Ra5Al5Pb in P-6m2 by r2SCAN meta-GGA => optical dielectric constant (real part, 633 nm) 1.6, dielectric loss factor ε″ at 633 nm wavelength 24
GaAl₂P₃ in C222 by DFT (PBEsol) (remark: without LO-TO splitting) => highest optical phonon frequency at Γ 444 1/cm
ScCo₂P₂ in P3̄m1 by r2SCAN meta-GGA => V/N 14 Å^3/atom
C₉H₁₆O₅S in P2₁ by r2SCAN+rVV10 => E_f -0.4 eV per atom
Ti₂MoRuN₄ in P6̄m2 by DFT (PBEsol) => lowest optical phonon frequency at Γ (imaginary shown as negative) -35.72 1/cm
Zn₆SeTe₅ in P4̄m2 by DFT (PBEsol) => Debye temperature from elastic constants 230.8 K
KNbO3 in Amm2, electrons by HSE06 with spin–orbit coupling => maximum PF/τ at 300 K with a Seebeck coefficient of at least 100 μV/K in magnitude 3.6 ×10¹⁰ W/(m K² s)
YbCdP₂O₇ in P1̄ by r2SCAN meta-GGA => saturation magnetization 0.011 T, spin polarization at EF -87 %
TmPt₂Sn in P6₃/mmc by r2SCAN meta-GGA => mean atoms-in-molecules (AIM) charge on Tm 1.78 e, mean atoms-in-molecules (AIM) charge on Pt -1.22 e, mean atoms-in-molecules (AIM) charge on Sn 0.66 e
Ca₃Au₂Bi₂ in Cmmm, (151) slab by r2SCAN meta-GGA => surface energy γ 0.6 J/m2
Sc₂Ru₅ZnSi₂ in P4/mbm by r2SCAN meta-GGA => mean atoms-in-molecules (AIM) charge on Sc 1.63 e, mean atoms-in-molecules (AIM) charge on Ru -0.94 e, mean atoms-in-molecules (AIM) charge on Zn 0.17 e, mean atoms-in-molecules (AIM) charge on Si 0.62 e
ZnInAsTe in R3m by r2SCAN+rVV10 and r2SCAN => maximum TSM electromechanical coupling k² 0.1 %, maximum e31,f of a clamped film 0.07 C/m2, (e31,f²/ε)_max 0 GPa
P63mc GaN(10-10) on P-3m1 MgAl2C2(10-11) by r2SCAN+rVV10 with HSE06 band edges => valence band offset Ev(film) − Ev(substrate) -1.80 eV, conduction band offset Ec(film) − Ec(substrate) -1.13 eV
Sr3SF3 in R-3, at 300 K by r2SCAN meta-GGA => lattice thermal conductivity along the a axis 3.8 W/(m K), lattice thermal conductivity along [010] 3.8 W/(m K), lattice thermal conductivity along the c axis 3.9 W/(m K)
RuNbO₄ in C2/m by r2SCAN meta-GGA (remark: the magnetic order is undecided) => maximum local magnetic moment 0.60 μB, saturation magnetization 0.00 T, abs(P(EF)) 0.00 %, min(E_non-FM) − EFM -1 meV per magnetic atom
ordered Sn₀.₅Ge₀.₅Se₂ in P4̄2c by r2SCAN+rVV10 => phonon free energy at 50 K 26 meV atom⁻¹, phonon free energy at 100 K 20 meV atom⁻¹, phonon free energy at 298 K -42 meV atom⁻¹, phonon free energy at 600 K -196 meV atom⁻¹, phonon free energy at 1000 K -460 meV atom⁻¹